Calculated properties

Task: estimate the DFT (r2SCAN) result for Co1 Hf3 Ru2 [P4/mmm].
Answer: elastic modulus c11 355 GPa, elastic modulus c12 105 GPa, elastic modulus c13 110 GPa, elastic modulus c33 315 GPa, elastic modulus c44 84.4 GPa and elastic modulus c66 83.6 GPa

Q: What does r2SCAN+rVV10 give for I1 In1 Te1 [P21/c]?
A: The effective hole mass for density of states calculations is 1.2 m₀, the Nv at room temperature is 3.5e+19 per cm³ and the energy separation between the two highest valence bands is 0.00 eV.

Task: estimate the DFT (PBEsol) result for M-fergusonite LuNbO4 (+3% isotropic strain within the (001) plane).
Answer: volume per atom 12.0 Å³ per atom

Task: estimate the DFT (LDA) result for AlSbSe [P21/m].
Answer: volume per atom 27.8 Å³ per atom

Q: What does r2SCAN+rVV10 give for SiS3 [P21/m] (at 1.5 GPa)?
A: The volume per atom is 17.5 Å³ per atom.

Task: estimate the DFT (r2SCAN) result for B1 Cu2 S4 Sr1 [I-42m].
Answer: zz component of the Sr electric-field-gradient tensor in its principal axis system 1.38 ×10²¹ V/m², (Vxx − Vyy)/Vzz at the Sr site 0.00, magnitude of the Sr quadrupole coupling constant 10.2 MHz, highest Sr NQR frequency 1.69 MHz, zz component of the Cu electric-field-gradient tensor in its principal axis system 1.01 ×10²¹ V/m² and (Vxx − Vyy)/Vzz at the Cu site 0.00

Q: What does r2SCAN+SOC give for the (100) facet of Cu1 Hf1 Pd1 Pt1 [I-4m2] (film 5.9 angstroms in thickness)?
A: The work function φ is 4.40 eV.

Q: What does r2SCAN and r2SCAN+rVV10 give for stannite Ag2CdSnS4?
A: The ωLO,max is 357 cm-1.

Task: estimate the hybrid DFT (HSE06) result for a Mg atom occupying a Cu lattice site in Cu1 S1 Sc1 Se2 Sr1 [Cmcm] (remark: further charges may be stable).
Answer: E(0/+1) - E_VBM 1.59 eV and donor ionization energy (0/+1) 0.03 eV

Q: What does DFT (r2SCAN) give for Cu3 Nb1 S2 Se2 [Cmm2] (T/K = 300)?
A: The 100 × F_cubic/F_harmonic at classical thermal displacements is 19, the percentage of the inverse lifetime of heat-carrying phonons due to four-phonon collisions is 11 and the off-diagonal contribution to lattice thermal conductivity in percent is 1.

Task: estimate the HSE06 + spin-orbit coupling result for La3 Mo1 N5 [I4/mcm].
Answer: Seebeck tensor component Saa at 900 K without doping 228 μV/K and undoped c-axis Seebeck coefficient at 900 K -90 μV/K

Q: What does GW (G0W0 from r2SCAN) give for F6 Pd1 Zn1 [R-3]?
A: The calculated direct band gap is 4.57 eV, the quasi-particle pole strength at the valence band top is 0.72, the quasiparticle renormalization factor Z at the CBM is 0.73, the calculated band gap with SOC is 4.57 eV and the calculated smallest same-k valence-to-conduction gap with SOC is 4.57 eV.

Task: estimate the DFT (r2SCAN) result for Ag4 Rh1 Y5 [P4/mmm].
Answer: Im ε_inter at ħω = 0.5 eV 72, Im ε_inter at ħω = 0.75 eV 38, Im ε_inter at ħω = 1 eV 19, Im ε_inter at ħω = 1.25 eV 9.2, Im ε_inter at ħω = 1.5 eV 6.7 and Im ε_inter at ħω = 2 eV 6.3

Task: estimate the DFT (r2SCAN) result for Ta3 V1 W6 [P21/m].
Answer: unscreened plasma frequency 6.11 eV, √⟨v_F²⟩ 6.93 ×10⁵ m/s, product of resistivity and mean free path 9.93 ×10⁻¹⁶ Ω m², lowest free-carrier plasma energy 6.01 eV, maximum Drude plasma frequency 6.31 eV and resistivity × MFP along the best axis 9.47 ×10⁻¹⁶ Ω m²

Q: What does hybrid DFT (HSE06) give for HfO2 [Pbca]?
A: The calculated direct band gap is 5.66 eV.
As measured, HfO2 (phase not stated) has a smallest direct gap of 5.9 eV.

Task: estimate the DFT (r2SCAN) result for Al3 B10 Mg2 [P6/mmm].
Answer: volume per atom 8.8 Å³ per atom

Task: estimate the r2SCAN + spin-orbit coupling result for hole carriers in C1 F1 N1 S1 Sn1 [Pnma].
Answer: peak τ-scaled power factor σS²/τ at room temperature 14 ×10¹⁰ W/(m K² s), peak τ-scaled power factor σS²/τ at 600 K 29 ×10¹⁰ W/(m K² s) and peak τ-scaled power factor σS²/τ at 900 K 38 ×10¹⁰ W/(m K² s)

Task: estimate the r2SCAN+U+rVV10 shifted to the HSE06 gap result for Cl6 Cs1 U1 V1 [P312].
Answer: direct absorption onset at α = 1 μm⁻¹ 3.13 eV, calculated blueshift of the absorption onset from the bandgap 0.01 eV, direct absorption onset at α = 10 μm⁻¹ 3.74 eV, α_direct at λ = 589 nm 0.00 per μm and ideal solar conversion efficiency of a 0.5 micron thick PV cell without phonon-assisted absorption 2.5 %

Task: estimate the r2SCAN + spin-orbit coupling result for Ni1 P2 Ta1 [Pnma] (remark: The undoped crystal's own electrons and holes change the coefficient by 10 μV/K or more up to 10²¹ per cm³ at 300 K, up to 10²¹ at 600 K and up to 10²¹ at 900 K, and the second set's often at heavier doping and lower temperature too. Those values hang on the overlap, and on giving electrons and holes the same relaxation time. r2SCAN can close a real gap).
Answer: Seebeck tensor component Saa at 900 K without doping -17 μV/K, Seebeck tensor component Sbb at room temperature without doping 19 μV/K, Seebeck tensor component Sbb at 600 K without doping 26 μV/K and Seebeck tensor component Sbb at 900 K without doping 26 μV/K

Task: estimate the DFT (r2SCAN) result for apatite-type NaSr3Y(PO4)3F [P-3].
Answer: zz component of the Na electric-field-gradient tensor in its principal axis system -1.20 ×10²¹ V/m², (Vxx − Vyy)/Vzz at the Na site 0.00, magnitude of the Na quadrupole coupling constant 3.01 MHz, highest Na NQR frequency 1.51 MHz, zz component of the Sr electric-field-gradient tensor in its principal axis system 5.04 ×10²¹ V/m² and (Vxx − Vyy)/Vzz at the Sr site 0.41

Task: estimate the r2SCAN+rVV10 result for the (101) surface of Ba3Hf2S7 [I4/mmm] (ending in half a plane of S over HfS, S and Ba).
Answer: vertical relaxation of surface sulfur (negative towards the centre of the slab) -0.16 Å

Task: estimate the DFT (r2SCAN) result for the (110) facet of Cd1 Lu1 Ni4 [F-43m] (terminated by a half-occupied layer of Ni over LuNi2Cd).
Answer: work function φ 4.06 eV

Q: What does r2SCAN with HSE06 band edges give for antisite Mg on the Ga sublattice in Ag1 Ga1 Mg2 S4 [I-42m] (defect formation energy minimized over growth conditions) (remark: further charges may be stable)?
A: The defect formation energy at the valence band maximum (q = +1) is 1.90 eV and the defect formation energy at the valence band maximum (q = -1) is 2.02 eV.

Task: estimate the r2SCAN+rVV10 with HSE06 band edges result for Pd7Se2(100) on top of lithium oxide (111) (remark: this method failed a lab check: a barrier's change between two metals on one substrate).
Answer: electron Schottky barrier 4.62 eV and hole Schottky barrier 2.04 eV